Computed values

compound	symmetry	functional	energy of formation [eV/atom]
Al5As2Sb3	R3m	r²SCAN	-0.36